Calculated properties

| compound | symmetry | theory | result |
|---|---|---|---|
| AlNiCu2 | Pmm2 | optPBE-vdW | volume of the unit cell 49.15 Å³; number of atoms in the cell 4 |
| γ-magnesium orthosilicate | - | GGA-PBEsol | unit cell volume (Z = 8) 527.4 Å³ |
| ε-Hf3N2 | - | r²SCAN | conventional cell volume (hexagonal axes, Z = 3) 207.9 Å³; volume per atom 13.86 Å³ |
| double perovskite Cs2NaScF6 | - | SevenNet-l3i5+D3(BJ) (machine-learned potential) | conventional cell volume 700.4 Å³; number of atoms in the cell 40 |